Calculated properties

DFT (r2SCAN) run on SrGeO2S (space group Cmcm) finished: energy separation ΔE to the next valence band = 0.00 eV
DFT (r2SCAN) run on Pt5In2S6 (space group P21/c) finished: energy separation ΔE to the next valence band = 0.73 eV
r2SCAN+rVV10 run on C8H16N4O5 (space group P21) finished: energy separation ΔE to the next valence band = 0.17 eV
r2SCAN+rVV10 run on C10H16F6N10O2Si (space group P-1) finished: energy separation ΔE to the next valence band = 0.00 eV
DFT (r2SCAN) run on Na3BiO4 (space group P2/c) finished: energy separation ΔE to the next valence band = 0.00 eV
DFT (r2SCAN) run on Ca10(AsO4)6S (space group P-3) finished: energy separation ΔE to the next valence band = 0.00 eV
DFT (r2SCAN) run on Na4Pa3TaN8 (space group R-3m) finished: energy separation ΔE to the next valence band = 0.00 eV
r2SCAN+rVV10 run on C8H15FN6O4S (space group P-1) finished: energy separation ΔE to the next valence band = 0.01 eV
DFT (r2SCAN) run on MgTa2S4 (space group Imm2) finished: energy separation ΔE to the next valence band = 1.70 eV
DFT (r2SCAN) run on Sr2NbWN5 (space group Cmc21) finished: energy separation ΔE to the next valence band = 0.04 eV
r2SCAN+rVV10 run on Cs3LuAs2 (space group Ibam) finished: energy separation ΔE to the next valence band = 0.22 eV
DFT (r2SCAN) run on PtGa8O8 (space group Fm-3m) finished: energy separation ΔE to the next valence band = 0.00 eV